AgMg2AlS4 (space group I-42m) was studied in DFT-r2SCAN (remark: the crystal is unstable), where its S release energy relative to solid S equals 0.71 eV per S atom.